Simulation summary

HSE06 hybrid DFT gives rutile germanium(IV) oxide (space group P42/mnm) (under +3% shear between [001] and [110]) a wavenumber of the lowest-lying optical phonon at the Brillouin zone centre (negative if imaginary) of 172.8 cm^-1.